Computed values

r²SCAN predicts that Pt₂Ag₆Au (C2/m, monoclinic) has a V/N of 17 Å³ per atom.
r²SCAN gives CaPt4Sn (F-43m) an average Bader volume of Ca of 12.2 Å³, an average Bader volume of Pt of 19.6 Å³ and an average Bader volume of Sn of 19.8 Å³.
r²SCAN predicts that Mg₂(AsO₄)F (Cc, monoclinic) has an elastic modulus c11 of 161 GPa, an elastic modulus c12 of 64.6 GPa, an elastic modulus c13 of 84.6 GPa, an elastic modulus c22 of 210 GPa, an elastic modulus c23 of 63.4 GPa and an elastic modulus c33 of 199 GPa.
HISS predicts that LaAlSeS (Pm, monoclinic) (+0.8% biaxial strain parallel to (001)) has a lowest zone-center optical phonon frequency (negative if imaginary) of 124.3 1/cm.
r²SCAN gives PtAgCuAl₃ (Pmm2, orthorhombic) a ρ(300 K) of 10 uOhm cm.
r²SCAN gives AcP₅ (P2₁/m, monoclinic) a heat of formation of -0.7 eV atom⁻¹.
PBEsol gives Nb₃As₂ (P4/m, tetragonal) a heat of formation of -0.6 eV atom⁻¹.
r²SCAN predicts that BaMgAu2Al (I-4m2) has an average Bader volume of Ba of 26.9 Å³, an average Bader volume of Mg of 7.0 Å³, an average Bader volume of Au of 36.9 Å³ and an average Bader volume of Al of 13.0 Å³.
r²SCAN+D3(BJ) predicts that SbSe₂ (C2/m, monoclinic) ((001) plane strained biaxially by +2%, remaining dimensions unchanged) has a computed bandgap of 0.9 eV.
HSE06 gives SrBiMn₂O₆ (Cm, monoclinic) a computed bandgap of 0.0 eV.
r²SCAN+rVV10 predicts that HgCN₂ (mercury(II) cyanamide) (P2₁/c, monoclinic) has a splitting of the top two valence bands of 0.00 eV.
Ziman's formula (on r²SCAN's electron-phonon coupling, with PBEsol's spin-orbit correction) gives SrCu₄Sn₂ (I4/mcm, tetragonal) a temperature coefficient of the phonon-limited resistivity at 300 K (r2SCAN, with any spin-orbit correction) of 0.347 % per K.